Calculated properties

compound  method  unit cell volume (24 atoms) [Å³]  volume per atom [Å³]
C15 TaV₂  PET-OMAD-S (machine-learned potential)  350.1  14.59